## Mn2C in Pnnm
DFT (r2SCAN) results
rms vibrational amplitude of Mn in the a direction at 298 K: 0.070 Å
b-axis RMS displacement of Mn at 298 K: 0.070 Å
Mn c-axis RMS displacement at 298 K: 0.059 Å
rms vibrational amplitude of C in the a direction at 298 K: 0.069 Å
b-axis RMS displacement of C at 298 K: 0.070 Å
C c-axis RMS displacement at 298 K: 0.062 Å